Computed values

LaMnGa₂ (space group P4/mmm, tetragonal) | PBEsol | volume of the unit cell: 75.50 Å³ | number of atoms in the cell: 4 | volume per atom: 18.87 Å³